Computed values

Crystal, Space group, Functional, Remark, ω_max(Γ) [cm-1]
trigonal Mg3BiSb, P3m1, r2SCAN+rVV10, without LO-TO splitting, 249
rhombohedral ordered In0.5Ga0.5F3, R-3, PBEsol, without LO-TO splitting, 609